{"formula": "YMg2In", "sg": "P4/mmm", "xc": "r²SCAN", "interband ε2 (3 eV)": 10, "interband ε2 (5 eV)": 6.6}
{"formula": "Pd2AgAu", "sg": "Imma", "xc": "r²SCAN", "interband ε2 (0.5 eV)": 45, "interband ε2 (0.75 eV)": 34, "interband ε2 (1 eV)": 28, "interband ε2 (1.25 eV)": 23, "interband ε2 (1.5 eV)": 20, "interband ε2 (2 eV)": 15}